DFT results

Ca$_2$IrAuN (P4/mmm) by r2SCAN → elastic constant (C11) 134 GPa, elastic constant (C12) 30.2 GPa, elastic constant (C13) 49.5 GPa, elastic constant (C33) 429 GPa, elastic constant (C44) 31.6 GPa, elastic constant (C66) 30.1 GPa
AgAl$_8$ (I4/mmm) by r2SCAN → colour CIELAB (L*) 94, colour CIELAB (a*) 0.00, colour CIELAB (b*) -1, colour CIELAB (C*) 1
Y8ZnSe4S3 (R-3m) by r2SCAN → electrons per atom (filled shells, Y 4d) 2.2, electrons per atom (filled shells, Zn 3d) 9.9, band centre from the Fermi level (filled shells, Zn 3d) -7.26 eV, electrons per atom (filled shells, Se 4p) 4.6, band centre from the Fermi level (filled shells, Se 4p) -4.85 eV, electrons per atom (filled shells, S 3p) 4.6
HfFeZn2Ag2 (P-4m2), 2 + 2 superlattice by HSE06 → magnetic moment 0.3 μB per atom
K$_3$BaCu$_7$S$_6$ (C2/m) by HSE06 with spin–orbit coupling → undoped Seebeck coefficient (best conducting, 600 K) -302 μV/K, undoped Seebeck coefficient (best conducting, 900 K) -217 μV/K, undoped Seebeck coefficient (second, 600 K) -282 μV/K, undoped Seebeck coefficient (second, 900 K) -202 μV/K, undoped Seebeck coefficient (third, 600 K) -307 μV/K, undoped Seebeck coefficient (third, 900 K) -369 μV/K
C$_{30}$H$_{36}$Br$_2$N$_2$O$_4$ (P$\bar{1}$), pressurized to 1.5 GPa by PET-OMAD-S+D3(BJ) (machine-learned potential) (remark: without LO-TO splitting) → highest zone-center phonon 3086 cm⁻¹
Ce5PuN6 (C2/m) by r2SCAN → magnetic moment 0.0 μB per atom
Mg$_3$Si(BO$_3$)$_2$(CO$_3$)$_2$ (C2) by HSE06 → calculated least direct gap 6.38 eV
perovskite CaSnO$_3$, Ca interstitial, in the growth limit that most favours this defect by r2SCAN with HSE06 band edges (remark: further charges may be stable) → formation energy with Fermi level in mid gap 3.16 eV
Y$_2$Pt$_3$AuAl$_4$ (P$\bar{4}$m2) by r2SCAN → plasma frequency 4.96 eV, rms Fermi velocity 5.60 ×10⁵ m/s, resistivity times mean free path 12.0 ×10⁻¹⁶ Ω m², lowest plasma frequency 3.27 eV, highest plasma frequency 5.62 eV, resistivity times mean free path along best axis 9.46 ×10⁻¹⁶ Ω m²
amorphous zinc germanium indium oxide (Ge/(Zn+Ge+In) = 0.24, In/(Zn+Ge+In) = 0.2) by r2SCAN+rVV10 (remark: a learned potential made the glass) → Cahill-Pohl minimum thermal conductivity at 300 K 0.89 W/(m K), Cahill-Pohl minimum thermal conductivity at high temperature 0.99 W/(m K), longitudinal speed of sound 4.81 km/s, transverse speed of sound 2.43 km/s
KAg$_2$VBr$_6$ (P1) by HSE06 → calculated least direct gap 1.78 eV
Ba$_3$InAlGe$_2$ (Imm2) by r2SCAN → interband ε2 (0.5 eV) 6.6, interband ε2 (0.75 eV) 7.1, interband ε2 (1 eV) 12, interband ε2 (1.25 eV) 11, interband ε2 (1.5 eV) 12, interband ε2 (2 eV) 15
LaAgOTe (P4/nmm), missing O atom by r2SCAN with HSE06 band edges (remark: further charges may be stable) → transition level above valence band (+2/+1) 0.62 eV, transition level below conduction band (+2/+1) 1.78 eV, transition level above valence band (+1/0) 1.59 eV, transition level below conduction band (+1/0) 0.81 eV
Ag(NH3)CN (Pbcm) by r2SCAN+rVV10 → gap slope with pressure -116 meV/GPa, calculated gap slope with log volume 2.31 eV, calculated least direct gap slope with log volume 3.91 eV, hydrostatic bulk modulus 19.9 GPa
LaSe2F (Cm) by r2SCAN → energy above hull 79 meV/atom, cohesive energy 4.91 eV/atom, density 5.71 g/cm³